Computed values

At the r2SCAN + SOC level, RbKVCl6 (space group C2, #5) shows a V orbital moment for magnetization along the b axis of -0.007 μB and a m_orb(V) for M ∥ [1 0 0.35] of -0.032 μB. According to r2SCAN meta-GGA, SrAu (space group P2_1/m, #11) has a Bader volume averaged over Sr sites of 21.1 Å3 and a Bader volume averaged over Au sites of 37.7 Å3. At the r2SCAN meta-GGA level, Hf2MnPt (space group P4/mmm, #123) shows a D(EF) of 0.45 per eV per atom. According to r2SCAN meta-GGA, K4RuO5 (space group C2, #5) has a shear elastic modulus of 16 GPa and a tensile modulus of 41 GPa. At the GGA-PBEsol level, Hg2MgSeTe2 (space group Imm2, #44) (under 3 GPa pressure) (remark: without LO-TO splitting) shows a highest optical phonon frequency at Γ of 306 cm⁻¹. According to r2SCAN meta-GGA, V3MoMn2 (space group P4/mmm, #123) has a cell volume per atom of 13.7 A^3/atom. According to r2SCAN meta-GGA, LaScNi2P2 (space group P-3m1, #164) has a La 5d projected DOS at the Fermi level (states/eV per La atom) of 0.65, a La 4f projected DOS at the Fermi level (states/eV per La atom) of 0.037, a Sc 3d projected DOS at the Fermi level (states/eV per Sc atom) of 0.37, a Ni 3d projected DOS at the Fermi level (states/eV per Ni atom) of 0.26 and a P 3p projected DOS at the Fermi level (states/eV per P atom) of 0.12. According to r2SCAN+rVV10 with HSE06 band edges, oxygen on the arsenic site in chalcopyrite cadmium germanium diarsenide has a (+/0) thermodynamic transition level above the valence band edge of 0.26 eV, a (+/0) thermodynamic transition level below the conduction band edge of 0.26 eV, a (0/-) thermodynamic transition level above the valence band edge of 0.34 eV and a (0/-) thermodynamic transition level below the conduction band edge of 0.18 eV. According to RPBE, the (103) surface of RuRh2 (space group I4/mmm, #139) (remark: on (103), O next to Ru, H to Rh and Ru) has an E_ads(dissociated H2O, adjacent fragments, RPBE) of -0.07 eV. According to r2SCAN meta-GGA, Sr2AuGe3 (space group Fmmm, #69) has an average net Bader charge per Sr atom of 1.42 e, an average net Bader charge per Au atom of -1.04 e and an average net Bader charge per Ge atom of -0.60 e. At the r2SCAN and HSE06 level, Gd3AlO6 (space group Cmc2_1, #36) shows a peak electromechanical coupling k² of the shear thickness mode of 1.3 %, a maximum e31,f of a clamped film of 0.43 C m⁻² and a maximum piezoelectric energy-harvesting figure of merit (FOM) of 1.5 GPa. According to r2SCAN+rVV10, Tl2CdUS4 (space group P2/m, #10) has a spontaneous magnetization of 0.12 T. At the r2SCAN with HSE06 band edges level, chlorine on the oxygen site in spinel zinc rhodate (defect formation energy minimized over growth conditions) shows a formation energy at the VBM for charge state 0 of 2.96 eV, a formation energy at the VBM for charge state -1 of 5.46 eV and a formation energy at the VBM for charge state -2 of 8.95 eV. At the r2SCAN meta-GGA level, Ni15CuSn4 (space group P4/mmm) shows a spontaneous magnetization of 0.15 T and a spin polarization at the Fermi level of -61 %. According to r2SCAN+rVV10, ML WS2 contacted by Pt(111) has an unrelaxed work of separation W_sep of 0.923 J/m2, a monolayer–substrate separation of 2.47 Å, a contact work function of 5.854 eV and an E_vac(with sheet) − E_vac(without sheet) of -0.961 eV. At the r2SCAN meta-GGA level, Ca8InSn2 (space group C2/m) shows a D(EF) of 0.45 per eV per atom.